DFT results

## Ru in contact with InGaP2(110)
r2SCAN with HSE06 band edges results
remark: this method failed a lab check: a barrier's change between two contacts on one III–V crystal; this method failed a lab check: a barrier's change between two nitrides or other such compounds on Si or Ge
barrier height Φ_Bn: 0.508 eV
barrier height Φ_Bp: 1.23 eV

## Rb3InSi5O14H2 (Cc, No. 9)
r²SCAN results
density-of-states mass of conduction electrons: 0.48 m0
effective conduction band density of states (300 K): 8.3e+18 cm^-3
CB1–CB2 separation: 0.85 eV
m_h*: 20 m0
effective hole mass for density of states calculations: 13 m0
effective DOS N_v (T = 300 K): 1.1e+21 cm^-3

## trigonal SrZn2P2(0001) covered by orthorhombic LaOS(110)
r2SCAN+rVV10 results
work of separation: 0.730 J m⁻²
d_min (film–substrate): 2.04 Å
interface dipole Δ: -1.53 eV

## Ga4InAsSb4 (100) (Imm2, No. 44), 4.3 Å thick
r²SCAN results
surface EA: 3.77 eV

## BeCN2 (I-42d), interstitial Be
r2SCAN with HSE06 band edges results
zero-phonon energy for hole capture at a centre of charge +1: 3.27 eV
relaxation energy for hole capture in charge state +1: 2.09 eV
average phonon energy for hole capture in charge state +1: 104 meV
lower bound on the HR factor for hole capture at charge +1: 20.1
classical barrier ΔE_b for non-radiative hole capture in the +1 charge state: 0.17 eV
peak photon energy emitted if hole capture by the +1 charge state is radiative: 1.18 eV

## zinc trifluoromethanesulfonate (ZnC2S2O6F6) (R-3, No. 148)
r2SCAN+rVV10 results
K_0: 20 GPa

## a-SiO2–Al2O3 (88.9 mol% SiO2, 11.1 mol% Al2O3)
r2SCAN+rVV10 results
remark: a learned potential made the glass; this method failed its lab check; its conductivities tend to be low
κ_AF at 300 K: 0.950 W/m-K
thermal diffusivity at 300 K: 0.553 mm²/s

## AlGaAg2O4 (I-4, No. 82)
HSE12 results
remark: doubtful
hole effective mass (harmonic mean over directions): 2.343 m0

## GaRu3NbTi (Amm2, No. 38)
PBEsol results
V/N: 14.3 Å3/atom

## ScLa4 (R-3m, No. 166), under 2 GPa pressure
rMS-RPBEl results
calculated band gap E_g: 0.00 eV

## NbNaS2 (P63/mmc, No. 194)
PBEsol, with HSE06's band energies results
acoustic-mode share of the resistance to electron transport, to the nearest 5 percent: 10 %
electron transport lifetime τ_tr: 45 fs
best-axis electron mobility from a full-matrix-element calculation: 160 cm²/(V s)
magnitude of the Seebeck coefficient at an electron concentration of 10¹⁸ cm⁻³ in that model: 530 μV K⁻¹
n-type density-of-states effective mass from HSE06 bands: 1.99 m0
ab-plane electron mobility μ_e for tetragonal, trigonal or hexagonal symmetry: 120 cm²/(V s)

## Rb2MgPaSe4 (P2/m)
r2SCAN+rVV10 results
absolute local spin moment on Pa including SOC: 0.89 μB

## ZnNi7Co4 (P4/mmm, No. 123)
r²SCAN results
highest magnetic moment on any atom: 2.02 μB
net magnetization: 1.07 T
absolute value of the spin polarization at E_F: 61 %
min(E_non-FM) − E_FM: 12 meV per magnetic atom

## RhMg4 (Pbam, No. 55)
r²SCAN results
Rh 4d partial density of states at the Fermi level per eV per Rh atom: 0.38

## RhNb2Hf2 (I4/mmm, No. 139)
r²SCAN results
average atomic basin volume of hafnium from Bader analysis: 15.4 Å3
average atomic basin volume of niobium from Bader analysis: 19.1 Å3
average atomic basin volume of rhodium from Bader analysis: 22.4 Å3

## HfZr2S4Se2 (P-3m1), Br substituting for Se, 1 in 8
LDA results
remark: doubtful
total magnetization of the cell: 0.001 μB
maximum spin magnetic moment on a single atom: 0.000 μB

## pyrochlore scandium disilicate (Fd-3m, No. 227), silicon-on-scandium antisite defect (Si_Sc)
HSE06 results
donor level (+/0) above E_v: 4.47 eV
donor level (+/0) below E_c: 1.21 eV
acceptor level (0/−) above E_v: 5.43 eV
acceptor level (0/−) below E_c: 0.24 eV

## Mg0.3125Hg0.6875Te–CdTe heterointerface, (001) orientation, at the in-plane lattice constant of CdTe
HSE06 + spin-orbit coupling results
barrier height for electrons going from the first layer to the second layer: 0.574 eV
barrier height for holes going from the first layer to the second layer: 0.168 eV
calculated energy gap of the first layer: 0.524 eV
calculated energy gap of the second layer: 1.266 eV

## rhombohedral YOF(0001) covered by cubic BaF2(111)
r2SCAN+rVV10 results
work of separation: 0.528 J m⁻²
d_min (film–substrate): 2.22 Å
interface dipole Δ: -0.637 eV

## 6H-zinc sulphide, under 4.5 GPa pressure
PBEsol results
lowest optical phonon frequency at Γ (imaginary shown as negative): 40.32 cm^-1
⟨ε_∞⟩: 6.081
mean long-wavelength refractive index: 2.466
optical anisotropy Δn (n_e − n_o): 0.011
measured: ZnS (cubic, F-43m) at ambient pressure: refractive index 2.35 (at 633 nm, bulk); ZnS (phase not stated) at ambient pressure: electronic permittivity 5; ZnS (wurtzite, P63mc) at ambient pressure: size of the birefringence 0.02

## Be12Fe (I4/mmm, No. 139)
r²SCAN results
free-carrier plasma frequency: 2.42 eV
square root of the mean-square Fermi velocity: 3.06 ×10⁵ m/s
interconnect figure of merit ρλ: 28.3 ×10⁻¹⁶ Ω m²
ω_p,min: 2.17 eV
largest principal value of ω_p: 2.87 eV
figure of merit ρλ along the optimal transport axis: 21.0 ×10⁻¹⁶ Ω m²

## Zr(10-10) contact to 1L WS2
r2SCAN+rVV10 results
work of separation without relaxation: 1.829 J m⁻²
interlayer distance: 2.088 Å
contact work function: 3.975 eV
vacuum level (VL) shift due to the added sheet: 0.517 eV

## Ti2ZrN4 (Cmcm, No. 63)
HSE06 + spin-orbit coupling results
intrinsic c-axis thermopower at 300 K: 27 μV K⁻¹
intrinsic c-axis thermopower at 600 K: 43 μV K⁻¹
intrinsic c-axis thermopower at 900 K: 51 μV K⁻¹

## MoSe2/ZrS2 bilayer
r2SCAN+rVV10 with HSE06 band edges results
barrier height for electrons going from the bottom layer to the top layer: 1.131 eV